Computed values

Crystal & Space group & Method & B$_0$ [GPa] \\
\hline
Cu$_2$LaO$_2$S$_2$Y & P4mm & DFT (r2SCAN) & 94 \\
AlB$_4$BeMn$_4$ & Pmma & DFT (r2SCAN) & 139 \\